Computed values

| formula | symmetry | case | method | WF [eV] |
|---|---|---|---|---|
| (1 1 0)-oriented InRuSc2 surface | P4/mmm | film 6.9 angstroms in thickness | PBEsol | 4.1 |
| pyrochlore Lu2V2O7 | Fd-3m | (110) surface, ending in LuVO3 over 2 O | r2SCAN | 4.0 |
| (1 0 5)-oriented Pd2Fe4Ba3As6 surface | I4/mmm | - | r2SCAN | 3.4 |
| TaSb2 | C2/m | (10-1) surface, ending in Sb over Sb and Ta | r2SCAN | 4.9 |
| Sc3Zr2N4 | C2/m | (201) surface | r2SCAN | 3.1 |
| (1 1 1)-oriented RhMgDy4 surface | F-43m | top layer 3 Dy, then Mg | r2SCAN | 2.9 |
| (10-11)-oriented Sc5Si3 surface | P63/mcm | top layer a half layer of Sc, then Si | r2SCAN | 3.2 |
| (1 1 0)-oriented Sc6As2S surface | C2/m | film 10.6 angstroms in thickness | optPBE-vdW | 3.6 |